DFT results

Ti₃InC (Cmcm) | r²SCAN | 2p-projected electron count per C site in the occupied bands: 3.4 | occupied C 2p band center relative to the Fermi level: -3.53 eV